At the DFT-r2SCAN level, LaRh$_2$SbP (space group #129) shows a DOS(E$_F$) of 0.44 per eV per atom.
At the r²SCAN+rVV10 level, SrBi$_2$S$_4$ (space group #63) shows a bulk modulus B of 63 GPa.
At the HSE06 with spin–orbit coupling level, holes in RbScCr2O8 (space group C2/m) shows a peak τ-scaled power factor σS²/τ at 300 K of 9.1 ×10¹⁰ W/(m K² s), a peak τ-scaled power factor σS²/τ at 600 K of 16 ×10¹⁰ W/(m K² s) and a peak τ-scaled power factor σS²/τ at 900 K of 19 ×10¹⁰ W/(m K² s).
At the DFT-r2SCAN level, K$_2$Ti$_4$O$_9$ (space group #12) (remark: without LO-TO splitting) shows a highest optical phonon frequency at Γ of 924 1/cm.
At the r²SCAN+rVV10 with HSE06 band edges level, a monoclinic HfSe$_3$ (101)/cubic AlAs (100) junction shows a valence band offset ΔE$_v$ (positive if lower in AlAs) of 0.58 eV and a conduction band offset ΔE$_c$ (positive if lower in AlAs) of -0.58 eV.
At the DFT-r2SCAN level, ZnGaSn (space group #107) shows a bandwidth of hyperbolic dispersion of 0.00 eV and a mean imaginary dielectric constant ε₂ due to interband transitions at wavelengths of 800 to 2500 nm of 90.
According to r²SCAN+rVV10, C11H9N3 (space group P-1) has a splitting of the top two valence bands of 0.20 eV.
At the DFT-r2SCAN level, Ta$_6$Nb$_2$Au (space group #12) shows a reflectance at 450 nm of 53 %, a reflectance at 550 nm of 62 %, a reflectance at 633 nm of 66 % and a reflectance at 650 nm of 67 %.
At the DFT-r2SCAN level, K$_2$Pt(CN)$_4$ (space group #56) shows an energy above the ground-state hull of 8 meV per atom, a cohesive energy E$_c$ of 5.45 eV/atom, a crystallographic density D$_x$ of 2.87 g/cm³ and a heat of formation with spin-orbit effects included of -0.263 eV/atom.
According to DFT-r2SCAN, BaRhN (101) (space group #131) (top layer a half-occupied layer of Rh, then Ba) has a surface energy σ of 0.96 J m⁻².
At the DFT-r2SCAN level, Sr$_3$Zn$_4$Ge$_4$ (space group #71) shows a colour parameter L* of 75, an a* (CIELAB colour) of -2, a b* (CIELAB color) of -5 and a C* of 6.
At the r²SCAN+rVV10 level, Ra$_2$CuO$_2$Br (space group #166) shows an E$_{form}$ of -2.16 eV/atom.
According to DFT-r2SCAN, Y4Zn3In (space group R-3m) has a shear elastic modulus of 37.5 GPa, a Young's modulus of 94.1 GPa, a Poisson's ratio ν of 0.26, a crystallographic density D$_x$ of 5.84 g/cm³, an incompressibility K of 64.3 GPa and a universal anisotropic index of 0.76.
According to HLE17, DyAgCu$_4$ (space group #216) (same cell size and shape as UAgCu$_4$) has a density of states within about 0.2 eV of the Fermi energy of 0.872 states/eV per atom, a spin polarisation near the Fermi level of -28.06 % and a maximum local spin moment of 4.105 μB.
According to HSE06 with spin–orbit coupling, YAuTe$_2$ (space group #38) has an undoped electrical conductivity over relaxation time along the c axis at 300 K of 3.2 ×10¹⁸ per Ω m s, an undoped electrical conductivity over relaxation time along the c axis at 600 K of 3.2 ×10¹⁸ per Ω m s and an undoped electrical conductivity over relaxation time along the c axis at 900 K of 3.5 ×10¹⁸ per Ω m s.
According to r²SCAN+SOC, a sodium substitutional on calcium in Ca$_2$CuO$_3$ (space group #71) (1 out of 10) (remark: doubtful: it includes the strain energy of another functional's geometry) has a substitution energy E$_{sub}$ of 2.99 eV.